Q: What does r2SCAN+D3(BJ) give for NaScBi₂O₆ (R3) ((0001) in-plane biaxial strain of -1.5%)?
A: The calculated smallest direct gap is 1.252 eV.

Task: estimate the DFT-r2SCAN result for Mg₄SnS₆ (Cc).
Answer: E_above_hull 109 meV atom⁻¹, cohesive energy per atom 3.77 eV per atom, crystal density 2.66 g cm⁻³ and DFT+SOC formation energy -1.244 eV per atom

Task: estimate the r2SCAN+rVV10 result for Sr₆CuBi₂ (P6̄2m).
Answer: E_above_hull 86 meV atom⁻¹, cohesive energy per atom 2.90 eV per atom, crystal density 4.98 g cm⁻³ and DFT+SOC formation energy -0.561 eV per atom

Q: What does r2SCAN+SOC give for electron carriers in Ba₃Se₂S (P3̄m1)?
A: The maximum power factor per unit relaxation time (PF/τ) at 300 K is 10 ×10¹⁰ W/(m K² s), the maximum power factor per unit relaxation time (PF/τ) at 600 K is 29 ×10¹⁰ W/(m K² s) and the maximum power factor per unit relaxation time (PF/τ) at 900 K is 52 ×10¹⁰ W/(m K² s).

Measurements on unstrained Bi2Se2Te (skippenite, R-3m) find a density of 7.94 g/cm³ (calculated from X-ray cell).
Task: estimate the HSE06+D3 result for Bi2Se2Te (R3m) (+2% biaxial strain in the (0001) plane).
Answer: lattice parameter along the a axis 4.294 angstrom, lattice constant c 29.40 angstrom, crystal density 7.466 g cm⁻³, mean nearest-neighbor separation 2.978 angstrom, shortest bond length from Se to its first coordination sphere 2.881 angstrom and longest Se–neighbour distance in the first coordination sphere 3.112 angstrom

Task: estimate the DFT-r2SCAN result for Y₂CuP₂O (C2/m) (temperature: 300 K).
Answer: phonon frequency below which 50% of the heat is carried 49 cm-1 and phonon frequency below which 90% of the heat is carried 178 cm-1

Q: What does r2SCAN+rVV10 give for hexagonal Ti(0001) deposited on hexagonal Zr₃Al₃C₅(0001)?
A: The work of separation (WoS) is 3.38 J/m^2, the smallest cross-interface atomic separation is 2.06 angstrom and the contact potential is 0.273 eV.

Q: What does DFT-r2SCAN give for YAgSnS₃ (C2/m)?
A: The minimum Ag–S interatomic distance is 2.51 angstrom, the minimum Y–S interatomic distance is 2.72 angstrom and the minimum Sn–S interatomic distance is 2.95 angstrom.

Q: What does r2SCAN+rVV10 with HSE06 band edges give for the SiO₂(001) (I4̄2d)/tetragonal Ga₂AsP(001) [zincblende (100)] heterojunction?
A: The valence-band edge of SiO₂ above that of Ga₂AsP is -4.63 eV and the conduction-band edge of SiO₂ above that of Ga₂AsP is 1.43 eV.

Task: estimate the DFT-HSE06 result for Na₃Si₃N₅ (P2₁).
Answer: calculated direct gap E_g^dir 4.45 eV, crystal density 2.98 g cm⁻³ and energy above the convex hull of competing phases 33 meV atom⁻¹

Q: What does r2SCAN with HSE06 band edges give for the CoGa₃–Ge(001) interface (remark: this method failed its lab check)?
A: The Schottky barrier height for electrons is 0.49 eV and the Schottky barrier height for holes is 0.16 eV.

Task: estimate the r2SCAN+rVV10 result for a-(Al₂O₃)₀.₄₂₉(TiO₂)₀.₅₇₁ (remark: a learned potential made the glass).
Answer: harmonic specific heat at 500 K 0.916 J/g·K and harmonic specific heat at 600 K 0.959 J/g·K

Q: What does DFT-r2SCAN give for VPd₅Cu₄ (Pmma)?
A: The minimum Pd–Cu interatomic distance is 2.56 angstrom and the minimum V–Pd interatomic distance is 2.63 angstrom.

Q: What does DFT-r2SCAN give for WCoNi₄ (C2/m)?
A: The principal EFG component V_zz at the W site is 8.57 ×10²¹ V/m², the (V_xx − V_yy)/V_zz at the W site is 0.78, the principal EFG component V_zz at the Co site is 2.62 ×10²¹ V/m², the (V_xx − V_yy)/V_zz at the Co site is 0.54, the magnitude of e²qQ/h at the Co site is 26.6 MHz and the Co NQR frequency ν_NQR (highest line) is 5.53 MHz.

Task: estimate the DFT-r2SCAN result for SrAgGa3 (I-4m2).
Answer: C11 110 GPa, C12 22.6 GPa, C13 43.8 GPa, C33 113 GPa, C44 35.3 GPa and C66 27.6 GPa

Q: What does r2SCAN+rVV10 give for TlAg₂TeBr₈ (P2/m)?
A: The minimum Ag–Br interatomic distance is 2.73 angstrom, the minimum Te–Br interatomic distance is 2.74 angstrom and the minimum Tl–Br interatomic distance is 2.84 angstrom.

Task: estimate the DFT-r2SCAN result for half-Heusler ThPtSn (temperature: 600, carriers: holes, doping: 19).
Answer: longitudinal elastic constant supplied to AMSET 178 GPa

Q: What does EAM (force field) give for Ni₄AgCu (Amm2)?
A: The average volume per atom is 12.5 Å3/atom.

Q: What does r2SCAN+rVV10 give for CdAlI₄ (P1̄)?
A: The average volume per atom is 38.8 Å3/atom.

Task: estimate the DFT-r2SCAN result for Rh₂TiGa (Fm3̄m).
Answer: Rh 4d partial density of states at the Fermi level per eV per Rh atom 0.79, Ti 3d partial density of states at the Fermi level per eV per Ti atom 0.80, Ga 4s partial density of states at the Fermi level per eV per Ga atom 0.012 and Ga 4p partial density of states at the Fermi level per eV per Ga atom 0.35

Q: What does DFT-r2SCAN give for La₂Zn₂In (P4/mbm)?
A: The magnitude of e²qQ/h at the Zn site is 6.04 MHz, the Zn NQR frequency ν_NQR (highest line) is 1.74 MHz, the principal EFG component V_zz at the In site is -3.39 ×10²¹ V/m², the (V_xx − V_yy)/V_zz at the In site is 0.00, the magnitude of e²qQ/h at the In site is 63.2 MHz and the In NQR frequency ν_NQR (highest line) is 10.5 MHz.

Task: estimate the r2SCAN+rVV10 result for amorphous 98SnO₂-2Sb₂O₅ (mol%) (remark: a learned potential made the glass).
Answer: dielectric constant (electronic part) 4.40 and static relative permittivity 16.7

Task: estimate the DFT-r2SCAN result for PdPt₁₄As (Amm2).
Answer: Pd 4d orbital occupancy per atom 9.2, centroid of the occupied Pd 4d PDOS (E_F = 0) -2.97 eV, Pt 5d orbital occupancy per atom 8.9, centroid of the occupied Pt 5d PDOS (E_F = 0) -3.34 eV, As 4s orbital occupancy per atom 1.8 and centroid of the occupied As 4s PDOS (E_F = 0) -11.56 eV

Q: What does DFT-r2SCAN give for BaAgGa2Si (Imm2)?
A: The average volume per atom is 22.0 Å3/atom.

Q: What does r2SCAN+rVV10 give for CsRbCu₂S₂ (P2₁/m)?
A: The C44 is 10.7 GPa, the C55 is 5.9 GPa, the C66 is 5.4 GPa, the C15 is 5.4 GPa, the C25 is 1.2 GPa and the C35 is 0.3 GPa.

Q: What does DFT-r2SCAN give for EuMg₅As₄ (P3̄m1)?
A: The centroid of the occupied As 4p PDOS (E_F = 0) is -3.30 eV.

Task: estimate the PET-OMat-S (machine-learned potential) result for Ba₆Zn₂GaIn₃ (Immm).
Answer: E_form -0.31 eV per atom

As measured, UO3 (P21) has a formation enthalpy of -292.6 kcal/mol (β, 298 K, solution calorimetry).
Task: estimate the PBE+D3 result for beta-UO₃.
Answer: E_form -2.92 eV per atom

Q: What does r2SCAN+rVV10 give for Sr₂C₂I (P1̄)?
A: The ε_2 at 3 eV excluding the intraband (Drude) term is 1.5 and the ε_2 at 5 eV excluding the intraband (Drude) term is 1.5.

Task: estimate the DFT-r2SCAN result for TaNb₂Sn (P4₂/mmc).
Answer: critical temperature T_c (Coulomb pseudopotential μ* = 0.10) 16 K and critical temperature T_c (Coulomb pseudopotential μ* = 0.16) 12 K

Q: What does r2SCAN+rVV10 give for CsBaTa₃Ru₈In₂Sn₅ (Pmmm) (remark: the magnetic order is undecided)?
A: The magnetization M is 0.03 Bohr magnetons per atom.

Task: estimate the r2SCAN+U result for SrMn₃Cr₄O₁₂ (Im3̄).
Answer: average volume per atom 10.0 Å3/atom